DFT results

amorphous SrTiO (atomic ratio Sr:Ti:O = 20:20:60), interstitial Na, average over sites / HSE06 (remark: this method missed its lab check; a learned potential made the glass; only 2 of 6 sites gave a value) / vertical level above valence band (charge 0 to +1): 2.83 eV / vertical level below conduction band (charge 0 to +1): 2.07 eV
Pd5Au2In in I4/mmm, no. 139 / PBEsol+SOC / electron phonon coupling lambda: 0.14 / three lowest branches share of lambda: 31 % / superconducting temperature: 0.00 K / superconducting temperature anisotropic: 0.00 K / Sommerfeld coefficient with phonon enhancement: 11 mJ/(K² mol of formula units) / states of both spins at Fermi level: 0.50 per eV per atom
amorphous SiGeNaOx (Si:Ge:Na = 63:27:10) / r2SCAN+rVV10 (remark: a learned potential made the glass; this method failed its lab check; its conductivities tend to be low) / Allen-Feldman thermal conductivity at 300 K: 0.724 W/(m K) / thermal diffusivity at 300 K: 0.403 mm²/s
AcCuOS in P4/nmm / r2SCAN shifted to the HSE06 gap / refractive index at 589 nm (across c): 2.59 / refractive index at 589 nm (along c): 2.42
LaY2In in Immm / r²SCAN / mean Bader basin volume (La): 31.0 Å³ / mean Bader basin volume (Y): 26.6 Å³ / mean Bader basin volume (In): 41.4 Å³
Ni6SnSi in P4/mmm, no. 123 / r²SCAN / unscreened plasma energy of free electrons: 1.98 eV / lowest plasmon: 18.10 eV / plasmonic quality −ε1/ε2 at 633 nm: 0.61 / sunlight absorbed by an opaque piece: 34 % / daylight through a 10 nm film: 22 % / width of hyperbolic range: 0.00 eV
In5Al3As4Sb4 in R3m, no. 160, neutral missing In atom (site 1 of 5), 64-atom simulation cell, with respect to the elemental phases / SCAN+rVV10 (remark: doubtful: it includes the strain energy of another functional's geometry) / defect formation energy: 3.46 eV
Ag2CuSiSe4 in I-4, no. 82 / r²SCAN / interband ε2 (3 eV): 2.4 / interband ε2 (5 eV): 7.8
FeTi3Sn2(PO4)6 in P1, no. 1 / r2SCAN+U / elastic constant (C11): 96.2 GPa / elastic constant (C12): 3.3 GPa / elastic constant (C13): 37.9 GPa / elastic constant (C22): 99.3 GPa / elastic constant (C23): 36.9 GPa / elastic constant (C33): 119 GPa
NaGaH3BP2O10 in C2/c, no. 15, hole-type charge carriers / HSE06+SOC (remark: The holes are so heavy that they may hop rather than move in bands, which the calculation assumes) / highest power factor over relaxation time (300 K): 9.0 ×10¹⁰ W/(m K² s) / highest power factor over relaxation time (600 K): 12 ×10¹⁰ W/(m K² s) / highest power factor over relaxation time (900 K): 12 ×10¹⁰ W/(m K² s)
Cu2CrS4 in P-42m, no. 111, evaluated at temperature T = 300 K / r2SCAN+rVV10 / median speed (heat carriers along the best direction): 2.5 km/s / median lifetime (heat carriers along the best direction): 15 ps
K2CoCl4F2 in C2/m / r2SCAN+SOC / magnetic anisotropy constant: 0.21 MJ/m³ / magnetic anisotropy energy: 0.26 meV per magnetic atom
Hf2AlSiGe in Imm2 / BLYP / energy of formation: -0.39 eV per atom
BaMg2In4Al in R-3m / r²SCAN / wavelength (dip in reflectance): 430 nm / reflectance (dip in reflectance): 70 %
SrCO3 in R3m, no. 160, uniaxial ε_[1-100] = +2%, ε⊥ = 0 / PBEsol / lowest optical phonon at the zone centre (negative if imaginary): 102.1 cm⁻¹ / mean electronic relative permittivity: 2.882 / long-wavelength refractive index (mean over directions): 1.698 [experimental value: unstrained SrCO3 (aragonite type, Pnma): refractive index 1.62 (average over the principal directions)]
MnCrAsO6 in P42nm / r2SCAN+SOC / orbital moments (spins along c, Cr): -0.026 μB / orbital moments (spins along a, Cr): -0.025 μB
SrAg2GeSe4 in I222, no. 23, hole-type charge carriers / r2SCAN+SOC (remark: The undoped crystal's own electrons and holes change the coefficient by 10 μV/K or more up to 10¹⁹ per cm³ at 600 K and up to 10¹⁹ at 900 K, and the second set's often at heavier doping and lower temperature too. Those values hang on the gap, and on giving electrons and holes the same relaxation time. r2SCAN usually makes a gap too narrow. HSE06 gives these bands a gap of 0.73 eV) / highest power factor over relaxation time (300 K): 2.7 ×10¹⁰ W/(m K² s) / highest power factor over relaxation time (600 K): 7.6 ×10¹⁰ W/(m K² s) / highest power factor over relaxation time (900 K): 13 ×10¹⁰ W/(m K² s)
amorphous Sc2O3, Br on O's site, mean over sites / HSE06 (remark: this method missed its lab check; a learned potential made the glass; only 2 of 5 sites gave a value) / vertical level above valence band (charge -1 to 0): 4.36 eV / vertical level below conduction band (charge -1 to 0): 1.13 eV
Dy3Ir4Ge13 in Pm-3n, no. 223 / r²SCAN / states at the Fermi level per eV per atom of its element (Dy 5d): 0.33 / states at the Fermi level per eV per atom of its element (Ir 5d): 0.24 / states at the Fermi level per eV per atom of its element (Ge 4s): 0.047 / states at the Fermi level per eV per atom of its element (Ge 4p): 0.29
C49 TiSi2 in Cmcm, no. 63 / r²SCAN / field gradient Vzz (Ti): -0.75 ×10²¹ V/m² / field gradient's asymmetry (Ti): 0.32 / quadrupole coupling size (Ti): 4.48 MHz / highest NQR line (Ti): 0.951 MHz
GaAlBiSb in Cc, no. 9, [001], [010] shear strain component = +3% / PBEsol (remark: without LO-TO splitting) / top optical phonon: 304 cm⁻¹
Zr2AlSb3 in P-4m2, no. 115 / r²SCAN / energy of formation: -0.65 eV per atom
Ag2CuTaTe4 in P-42m, no. 111 / r²SCAN / refractive indices for light polarised (across c): 2.673 / refractive indices for light polarised (along c): 2.818
Nb5Rh6Sn in Cmmm, no. 65 / r²SCAN / resistivity times mean free path along worst axis: 24.0 ×10⁻¹⁶ Ω m²
ZrSn2 in Fddd, no. 70 / PBEsol+SOC / resistivity at 300 K: 16.0 μΩ cm
CdZnS2 in P-4m2, no. 115, evaluated at temperature T = 600 K / r²SCAN / median free path (heat carriers): 66 nm / median speed (heat carriers): 2.2 km/s / median lifetime (heat carriers): 29 ps
MnS2 in C2/m / r2SCAN+rVV10 / exfoliation energy: 19.1 meV/Å² / exfoliation energy: 61 meV/atom / exfoliation energy from a better stacking: 19.5 meV/Å² / layer ionisation energy: 5.95 eV / layer electron affinity: 5.33 eV
La4Co2In5 in P2/m, no. 10 / r²SCAN / net moment: 0.13 μB per atom
Immm RbO(001) on I-42d CuInS2(101) / r2SCAN+rVV10 with HSE06 band edges / valence offset (film less substrate): 0.00501 eV / conduction offset (film less substrate): 2.32 eV
HfPdZn4 in P4/mmm, no. 123 / LDA (remark: doubtful: it includes the strain energy of another functional's geometry) / energy of formation: -0.27 eV per atom
Mo3Rh4 in Immm / r²SCAN / shear modulus: 139 GPa / Young's modulus: 360 GPa
Zr2Ni2GaBi in I-42d, no. 122 / r²SCAN / rms displacement along one axis at 298 K (Zr): 0.066 Å / rms displacement along one axis at 298 K (Ni): 0.070 Å / rms displacement along one axis at 298 K (Ga): 0.074 Å / rms displacement along one axis at 298 K (Bi): 0.064 Å